r²SCAN predicts that As1 Hg1 Pd5 (P4/mmm, tetragonal) has a plasma energy (a) of 5.0 eV and a plasma energy (c) of 5.1 eV.
rVV10 predicts that CuBrCl (P21/m) (on the lattice of AgBrCl) has a density of states within about 0.2 eV of the Fermi level of 0.550 states/eV per atom, a spin polarisation near the Fermi level of 4.46 % and a largest spin moment on one atom of 0.401 μB.
r²SCAN+D4 gives ordered Cd$_{0.4}$Hg$_{0.6}$S$_{0.2}$Te$_{0.8}$ (Cm, monoclinic) (remark: doubtful: it includes the strain energy of another functional's geometry) a formation energy of -0.3 eV/atom.
r²SCAN+rVV10 gives As2 In1 K2 Na1 (Ibam, orthorhombic) a mean phonon frequency (K) of 102 cm-1, a mean phonon frequency (Na) of 174 cm-1, a mean phonon frequency (In) of 117 cm-1 and a mean phonon frequency (As) of 127 cm-1.
r²SCAN gives Co1 Ni1 Pt14 (Amm2, orthorhombic) a magnetic moment of 0.5 μB/atom.
r²SCAN gives S1 Y7 (Cmcm, orthorhombic) a states at the Fermi level of 0.64 per eV per atom.
r²SCAN+rVV10 gives R$\bar{3}$c Ti$_2$O$_3$(01$\bar{1}$2) on R$\bar{3}$ ZnSnF$_6$(01$\bar{1}$2) a shortest distance across of 1.83 Å and an interface dipole of -4.04 eV.
r²SCAN predicts that ordered ScGa$_2$Al$_{0.5}$In$_{0.5}$O$_6$ (C2, monoclinic) has a volume of 11 Å³/atom.